{"compound": "Y2Si2O7(110) deposited on tetragonal PbTiO3(100)", "method": "r2SCAN+rVV10", "work of separation [J m-2]": 1.50, "shortest nearest-neighbour distance across the interface [angstrom]": 1.98, "interface dipole potential [eV]": 0.266}
{"compound": "triclinic HfZrO4(101) [baddeleyite (-101)] deposited on KZnF3(110)", "method": "r2SCAN+rVV10", "work of separation [J m-2]": 1.70, "shortest nearest-neighbour distance across the interface [angstrom]": 1.93, "interface dipole potential [eV]": -0.792}